First-principles data

1. ferroelectric LN: CHGNet 0.3.0 (machine-learned potential) volume of the unit cell (hexagonal axes, 30 atoms) 334.9 Å³
2. Rb3NbSeSTe2 (Cm): MS1 cell volume V 660.7 Å³, number of formula units Z 2
3. tetragonal europium vanadate (I41/amd, tetragonal): PBEsol volume of the conventional unit cell (24 atoms) 331.0 Å³
4. nickel zinc silicide (NiZnSi) (P42/mmc, tetragonal): SevenNet-0 (machine-learned potential) volume of the conventional unit cell 85.39 Å³, number of formula units Z 2, volume per atom 14.23 Å³
5. ordered SrS0.5Se0.5 (R-3m, rhombohedral): PBEsol volume of the unit cell (hexagonal axes, 12 atoms) 338.7 Å³, volume per atom 28.23 Å³
6. titanium vanadium oxide (TiVO4) (P21/c, monoclinic): PBE unit cell volume (12 atoms) 123.7 Å³, volume per atom 10.31 Å³
7. TiP-type ZrAs (P63/mmc): PBEsol cell volume 158.9 Å³, number of atoms in the cell 8, volume per atom 19.86 Å³
8. rubidium magnesium protactinium telluride (Rb2MgPa2Te6) (C2/m, monoclinic): r²SCAN+rVV10 volume of the conventional unit cell 873.2 Å³, number of atoms in the cell 22
9. strontium lanthanum zirconium oxide (SrLa2ZrO6) (R-3, rhombohedral): r²SCAN+rVV10 volume of the unit cell (hexagonal axes) 474.3 Å³, number of formula units Z 3
10. hafnium chromium nitride (HfCr3N4) (Pm-3m, cubic): PBE (remark: not the ground state) volume of the unit cell (8 atoms) 79.37 Å³
11. Rb2TeO4 (I4/mmm): r2SCAN unit-cell volume (14 atoms) 225.5 Å³
12. B8 Cl2 O11 (Cmc21, orthorhombic): r2SCAN unit cell volume 755.2 Å³, number of formula units Z 4, volume per atom 8.990 Å³
13. gadolinium magnesium germanide (Gd2MgGe2) (P4/mbm, tetragonal): r2SCAN unit cell volume 229.5 Å³, number of atoms in the cell 10
14. magnesium indium oxide (Mg3In2O6) (R3m, rhombohedral): r2SCAN conventional cell volume (hexagonal axes) 420.5 Å³, number of atoms in the cell 33
15. strontium palladium magnesium oxide (Sr2PdMgO4) (P4/mmm, tetragonal): PBEsol volume of the unit cell 138.3 Å³, number of atoms in the cell 8
16. Ca1 Cu2 O8 Pb2 Tl2 (I4/mmm, tetragonal): r2SCAN unit cell volume (30 atoms) 422.4 Å³
17. CePt2Zn (P63/mmc): r2SCAN volume of the conventional unit cell 156.2 Å³, number of formula units Z 2, volume per atom 19.53 Å³
18. intermetallic MgYLuNi9 (R3m, rhombohedral): HSE06 unit cell volume (hexagonal axes) 502.2 Å³, number of atoms in the cell 36, volume per atom 13.95 Å³
19. yttrium bismuth selenide (YBiSe) (P4/nmm, tetragonal): MACE-MPA-0 (machine-learned potential) volume of the unit cell 164.9 Å³, number of formula units Z 2
20. pyrochlore lutetium titanate: r²SCAN+rVV10 cell volume 996.2 Å³, number of atoms in the cell 88
21. Hf3ZrSe5Te3 (Pm): PET-MAD-S 1.6+D3(BJ) (machine-learned potential) conventional cell volume (12 atoms) 325.1 Å³, volume per atom 27.09 Å³
22. intermetallic Mg6IrPd2 (P-3m1, trigonal): HSE06 cell volume (Z = 1) 155.4 Å³, volume per atom 17.27 Å³
23. intermetallic Li3MgGa4 (P-4m2, tetragonal): r2SCAN unit cell volume 129.2 Å³, number of formula units Z 1
24. intermetallic Y5Ru4Pd (P4/mmm, tetragonal): r2SCAN unit cell volume (Z = 1) 198.6 Å³, volume per atom 19.86 Å³
25. C6 Si5 Sn1 (Cm, monoclinic): PBE unit cell volume 272.9 Å³, number of atoms in the cell 24
26. lead metaantimonate (PbSb2O6) (Pmma, orthorhombic): PBEsol conventional cell volume 246.7 Å³, number of formula units Z 2
27. Br2 Cl1 I3 K1 Rb1 Zr1 (P1, triclinic): optB86b-vdW cell volume V 325.8 Å³, number of atoms in the cell 9, volume per atom 36.20 Å³
28. cesium silver aluminum fluoride (CsAgAlF6) (C2, monoclinic): LDA volume of the unit cell (Z = 2) 312.9 Å³
29. magnesium tungsten oxide (MgWO4) (I41/a, tetragonal): r2SCAN cell volume V 261.7 Å³, number of atoms in the cell 24
30. Hf3 S1 Te5 (P3m1, trigonal): rev-vdW-DF2 cell volume (Z = 1) 256.6 Å³
31. Mg4Nb2S9 (P63/m): HSE06 unit cell volume (30 atoms) 614.7 Å³, volume per atom 20.49 Å³
32. kyawthuite (bismuth antimonate): r2SCAN unit-cell volume 341.0 Å³, number of atoms in the cell 24, volume per atom 14.21 Å³